Computed values

Within DFT-r2SCAN, Mg6AgIn5 (space group Cmmm) is found to have an Ag 4d electron count per atom (filled states) of 9.8, a mean energy of the filled silver 4d states measured from the Fermi level of -5.25 eV, an In 5s electron count per atom (filled states) of 1.5, a mean energy of the filled indium 5s states measured from the Fermi level of -5.49 eV, an In 5p electron count per atom (filled states) of 2.9 and a mean energy of the filled indium 5p states measured from the Fermi level of -2.96 eV.
CoInTiS3 (space group P21/m) was studied in DFT-r2SCAN, where its Co 3d electron count per atom (filled states) equals 7.6, its occupied Co 3d band center relative to the valence band maximum equals -2.43 eV, its In 5s electron count per atom (filled states) equals 1.7, its occupied In 5s band center relative to the valence band maximum equals -3.38 eV, its In 5p electron count per atom (filled states) equals 1.1 and its Ti 3d electron count per atom (filled states) equals 2.7.
TaNi9Ga2 (space group P4/mmm) was studied in DFT-r2SCAN, where its Ta 5d electron count per atom (filled states) equals 4.1, its mean energy of the filled tantalum 5d states measured from the Fermi level equals -3.65 eV, its Ni 3d electron count per atom (filled states) equals 8.8, its mean energy of the filled nickel 3d states measured from the Fermi level equals -2.04 eV, its Ga 4s electron count per atom (filled states) equals 1.3 and its mean energy of the filled gallium 4s states measured from the Fermi level equals -7.48 eV.
La12Co6Bi (space group Im-3) was studied in DFT-r2SCAN, where its Bi 6s electron count per atom (filled states) equals 1.7, its mean energy of the filled bismuth 6s states measured from the Fermi level equals -10.85 eV, its Bi 6p electron count per atom (filled states) equals 3.7 and its mean energy of the filled bismuth 6p states measured from the Fermi level equals -2.47 eV.